Computed values

When Li3LaBi2 (P-3m1) (at T = 600 K) is calculated with DFT-r2SCAN, the median phonon mean free path for heat conduction is 18 nm, the median group speed of heat-conducting phonon modes is 1.8 km/s and the median phonon scattering time for heat-carrying modes is 9.3 ps.